* cubic Ge(100)/tetragonal HgCdTe2(001) [zincblende (100)] heterojunction: r²SCAN+rVV10 with HSE06 band edges valence-band edge of Ge above that of HgCdTe2 0.70 eV, conduction-band edge of Ge above that of HgCdTe2 0.94 eV
* rhombohedral InSe(0001)/hexagonal Sc2O2S(0001) heterojunction: r²SCAN+rVV10 with HSE06 band edges valence-band edge of InSe above that of Sc2O2S 0.22 eV, conduction-band edge of InSe above that of Sc2O2S -1.89 eV